When amorphous Si67Al24Ba9 oxynitride with 48% N is calculated with r²SCAN+rVV10 (remark: a learned potential made the glass), the volumetric mass density is 3.183 g/cc, the E is 137.323 GPa, the average cation coordination is 4.433, the mean bond length is 1.942 Å and the formation energy per atom (E_form) is -2.101 eV atom⁻¹.
When PdCo2Hf in P4/mmm, no. 123 is calculated with DFT-r2SCAN, the ρ_calc is 12 g/cc.
When GaNbGe in Cmcm, no. 63 is calculated with PBE0, the ρ_calc is 8.09 g/cc and the formation energy ΔE_cp relative to the most competing phases is 25 meV/atom.
We ran DFT-r2SCAN on Sn3Pt4ScSr2 in P-4m2, no. 115 and found that its ρ_calc is 9.76 g/cc.
When La3SmSi4O5N6 in P213 is calculated with DFT-r2SCAN, the ρ_calc is 5.24 g/cc and the formation energy ΔE_cp relative to the most competing phases is 32 meV/atom.
When Cs2H2S in I4/mmm is calculated with DFT-HSE06, the ρ_calc is 3.609 g/cc, the nearest-neighbor distance averaged over all atoms is 2.354 Å, the a-axis length is 5.888 Å, the unit-cell parameter c is 7.959 Å and the mean Cs-site bond distance (CN = 18) is 3.742 Å.
We ran r²SCAN+rVV10 on HgNa2O2 in I4/mmm, no. 139 and found that its ρ_calc is 6.19 g/cc, its formation energy ΔE_cp relative to the most competing phases is -146 meV/atom and its atomisation energy per atom is 2.97 eV atom⁻¹.
We ran r²SCAN+rVV10 on ZnPtBa2 in R3m, no. 160 and found that its ρ_calc is 6.06 g/cc.